First-principles data

With r2SCAN, we obtain for a GdBiO4(001) slab in P21/c, No. 14 (terminated by O over GdO) an occupied surface-state energy relative to the VBM of 0.40 eV and a mean in-plane tensile surface stress of 0.2 N/m.